KAuCl3 (No. 14) | r2SCAN+rVV10 | cell volume (20 atoms): 537.0 Å³
Ag2BeSiS4 (No. 7) | r2SCAN+rVV10 | cell volume: 303.5 Å³ | number of atoms in the cell: 16
ilmenite-type ZnTiO3 (R-3) | PET-OMat-S (machine-learned potential) | volume of the unit cell (hexagonal axes, Z = 6): 321.0 Å³ | volume per atom: 10.70 Å³
Mg7MoO4(O2)6 (No. 1) | r2SCAN | unit-cell volume: 236.2 Å³ | number of atoms in the cell: 24
Rb2TlLuF6 (No. 14) | HSE06 | unit cell volume: 421.0 Å³ | number of formula units Z: 2
AlNb2N3 (No. 194) | r2SCAN | volume of the unit cell (Z = 2): 119.2 Å³
CaSc5Pd6 (No. 123) | r2SCAN | volume of the unit cell (Z = 1): 221.8 Å³
Y3Ir2Cu (No. 123) | r2SCAN+D3(BJ)-ATM | unit-cell volume: 120.3 Å³ | number of formula units Z: 1 | volume per atom: 20.05 Å³
CuAu6Al (No. 139) | r2SCAN | unit cell volume (Z = 2): 261.6 Å³
Ti2CrGa2 (P4/mbm) | PBEsol | volume of the conventional unit cell (Z = 2): 150.3 Å³
CdAlSbSe (R3m) | Hartree-Fock | volume of the unit cell (hexagonal axes, Z = 3): 364.5 Å³
Ba3Ag4Bi4 (No. 71) | r2SCAN+rVV10 | unit cell volume: 652.7 Å³ | number of formula units Z: 2
Tb2RhSi3 (No. 194) | r2SCAN | cell volume: 458.2 Å³ | number of formula units Z: 4
CaAg2Ge2 (No. 139) | TM | volume of the conventional unit cell (Z = 2): 198.3 Å³
Mn4Nb2O9 (No. 165) | PBE+U | volume of the conventional unit cell (Z = 2): 364.5 Å³ | volume per atom: 12.15 Å³
CaGaSiH (No. 156) | PET-OMAD-S (machine-learned potential) | unit cell volume (4 atoms): 65.79 Å³ | volume per atom: 16.45 Å³